Computed values

## YNi11Si (C2/m)
r2SCAN meta-GGA results
cell volume V: 307.1 Å³
number of atoms in the cell: 26

## Ba3AlNbO7 (I4mm)
DFT (PBEsol) results
cell volume V: 346.4 Å³
number of formula units Z: 2
volume per atom: 14.43 Å³

## NaAlSi (P4/nmm)
DFT (PBEsol) results
cell volume V (6 atoms): 123.0 Å³

## SrNi3 (R-3m)
r2SCAN meta-GGA results
cell volume V (hexagonal axes, 12 atoms): 215.4 Å³
volume per atom: 17.95 Å³

## Rb2Pu3O8(SeO3)2 (P-1)
r2SCAN+U results
cell volume V (21 atoms): 376.9 Å³

## ThRh (Cmcm)
MACE-MPA-0 (machine-learned potential) results
cell volume V (Z = 4): 187.5 Å³

## stannite-type Cu2ZnSiSe4
DFT (PBEsol) results
cell volume V: 333.0 Å³
number of formula units Z: 2
volume per atom: 20.81 Å³

## SrMgSnSe4 (Fdd2)
BEEF-vdW results
cell volume V (224 atoms): 6839 Å³

## BaTaNb3O6 (I4/mmm)
DFT (PBEsol) results
cell volume V: 566.3 Å³
number of atoms in the cell: 44

## In3Sn2 (Fmmm)
SevenNet-0 (machine-learned potential) results
remark: doubtful: it relaxed to a cell whose proportions differ from the given one's by over 8%
cell volume V (20 atoms): 550.9 Å³

## CsPbBr3 (I4/mcm)
PET-OMAD-S (machine-learned potential) results
cell volume V (Z = 4): 781.7 Å³
volume per atom: 39.08 Å³

## CsInGeCl6 (P312)
r2SCAN+rVV10 results
cell volume V: 301.9 Å³
number of formula units Z: 1
volume per atom: 33.54 Å³

## Y6SiTe3Se2 (C2/m)
HSE06 hybrid DFT results
cell volume V (Z = 2): 638.3 Å³

## Nb3TiO8 (Cmmm)
SevenNet-0 (machine-learned potential) results
cell volume V (24 atoms): 285.5 Å³

## Pd6Pt2In (Immm)
SevenNet-0 (machine-learned potential) results
cell volume V: 290.1 Å³
number of formula units Z: 2

## Hf2AlC MAX phase
AM05 results
cell volume V: 129.8 Å³
number of formula units Z: 2
volume per atom: 16.22 Å³